Computed values

When FePd4 in I4/m, tetragonal is calculated with r²SCAN, the cell volume V (10 atoms) is 145.6 Å³ and the volume per atom is 14.56 Å³.